First-principles data

Task: estimate the r2SCAN result for Zr2Fe5MnF25 [Pmm2].
Answer: magnetic moment 0.04 μB/formula unit